beta-Si3N4 (P63/m), Ge on Si's site next to Ti on Si's site by PBE0 (remark: Ge_Si–Ti_Si(-3) has rearranged away from the named sites; some electrons of Ge_Si–Ti_Si(-3) may be the host's own) => transition level ε(1−/3−) measured from the VBM 5.40 eV
Cd4SF6 (P42/nmc) by DFT-r2SCAN => distance to the convex hull 27 meV/atom, atomization energy per atom 3.30 eV/atom, crystallographic density Dx 5.79 g/cm^3
Gd4O4Se3 (Amm2) by r2SCAN, for its lowest face => surface formation energy per unit area 0.76 J m-2
alpha-CsCl(321) surface, terminated by a half layer of CsCl, with CsCl beneath, from the bulk band edges by DFT-HSE06 => CBM depth below vacuum -0.10 eV
β-K2CO3 (C2/c), electrons by HSE06+SOC => largest ratio of power factor to scattering time at 300 K 3.2 ×10¹⁰ W/(m K² s), largest ratio of power factor to scattering time at 600 K 9.0 ×10¹⁰ W/(m K² s), largest ratio of power factor to scattering time at 900 K 16 ×10¹⁰ W/(m K² s)
intermetallic Pt14CuIn (Amm2) by DFT-r2SCAN => EFG tensor eigenvalue Vzz for Cu 3.17 ×10²¹ V/m², ηQ(Cu) 0.36, magnitude of CQ(Cu) 16.9 MHz, highest NQR transition frequency for Cu 8.62 MHz, EFG tensor eigenvalue Vzz for In 4.70 ×10²¹ V/m², ηQ(In) 0.08
InCsSb3P (Pnma), temperature: 300 by Boltzmann equation in PET-MAD, on a structure that the potential relaxed and DFT didn't => Tr(κL)/3 at 300 K (BTE, ML interatomic potential) 1.33 W m⁻¹ K⁻¹, lattice thermal conductivity along the most conductive direction at 300 K from the Boltzmann transport equation with a machine-learned potential 2.74 W m⁻¹ K⁻¹, smallest eigenvalue of κ_lat (ML potential, phonon BTE, T = 300 K) 0.61 W m⁻¹ K⁻¹, κL anisotropy (max/min) at 300 K from the phonon BTE with an ML potential 4.46, mean lattice contribution to the thermal conductivity at 300 K with all elements monoisotopic (Boltzmann equation, machine-learnt potential) 1.34 W m⁻¹ K⁻¹, average phonon linewidth as a percentage of frequency at 300 K from a BTE calculation with a machine learning potential (MLP) 1.29 %
intermetallic CoCu5 (P4/mmm), +0.75% axial strain in the [001] direction by optB88-vdW => calculated Eg 0.00 eV
lanthanum yttrium oxide LaYO3 (Ibca) by DFT-r2SCAN (remark: without LO-TO splitting) => highest-frequency Γ mode without LO–TO splitting 558 cm⁻¹
intermetallic RuSn8 (P-62m) by DFT (LDA) => electronic density of states near the Fermi level (within about 0.4 eV) 0.570 states/eV per atom
HfO2(210) (Pca21) with a tetragonal MoO2(101) overlayer by r2SCAN+rVV10 => minimum atom–atom distance between film and substrate 2.05 Å, interface dipole (ID) -0.39 eV
BaCu2 (I41/amd) by DFT-r2SCAN => density of electronic states at εF 0.46 per eV per atom
Sn3Ru–SiO2 interface by r2SCAN with HSE06 band edges (remark: a learned potential made the glass; doubtful) => Schottky barrier height for holes 4.785 eV
barium strontium copper oxide BaSrCuO3 (C2/m), T/K = 300 by DFT-r2SCAN => κph ∥ a 5.6 W m⁻¹ K⁻¹, κ_lat (b axis) 6.4 W m⁻¹ K⁻¹, lattice thermal conductivity along the c axis 4.4 W m⁻¹ K⁻¹
InAsS4 (I-4), Sn on In's site by DFT-HSE06 => transition level ε(1+/1−) measured from the VBM 2.02 eV, transition level ε(1+/1−) measured down from the CBM 0.92 eV
potassium lithium niobium oxide KLi4NbO5 (P-1) by DFT-r2SCAN => first moment of the normalized potassium partial phonon density of states 124 cm⁻¹, first moment of the normalized lithium partial phonon density of states 454 cm⁻¹, first moment of the normalized niobium partial phonon density of states 258 cm⁻¹, first moment of the normalized oxygen partial phonon density of states 414 cm⁻¹
copper vanadium telluride Cu2V2Te3 (P63/mmc) by DFT-r2SCAN => crystallographic density Dx 6.77 g/cm^3, formation energy with respect to competing phases 114 meV/atom, atomization energy per atom 3.72 eV/atom
bismuth cobalt fluoride BiCoF6 (P-1) by r2SCAN+U => distance to the convex hull 51 meV/atom, crystallographic density Dx 5.41 g/cm^3, formation energy with SOC -2.252 eV/atom
Rh2O3(II)-type Fe2O3 (Pbcn) by DFT-r2SCAN => maximum altermagnetic splitting ΔE_max 0.28 eV, average AM spin splitting 0.048 eV, energy by which the lowest altermagnetic ordering is favored over its best non-AM competitor 63.2 meV per magnetic atom
Ba2PVN4 (P4mm) by DFT-r2SCAN => electronic density of states near the Fermi level (within about 0.2 eV) 0.184 states/eV per atom, spin polarization around the Fermi energy 34.38 %, highest spin magnetic moment among all atomic sites 0.996 Bohr magnetons
barium vanadium chloride Ba2VCl6 (P21/c) by DFT-HSE06 => largest absolute integrated magnetization in any V atomic sphere 2.48 Bohr magnetons
potassium bismuth fluoride K2BiF6 (P-3m1) by DFT-PBEsol => ΔEf -2.43 eV/atom
BaSrCaMg (P4mm) by DFT-r2SCAN => electron occupation of the 5p subshell per barium atom 6.0, EF-referenced center of mass of the occupied Ba 5p partial DOS -14.38 eV
intermetallic Sc3Rh2Ag (P4/mmm) by DFT-r2SCAN => CIE 1976 lightness 71, CIELAB a* 8, CIE 1976 b* coordinate 14, chroma in the CIE L*a*b* colour space 17